First-principles data

Q: What does derived from r2SCAN and from AFQMC on cohesion (with the RPA's size correction) give for orthorhombic Be2 N3 P1 (Cmc2_1)?
A: The atomization energy per unit volume calculated with AFQMC is 0.687 eV/Å³.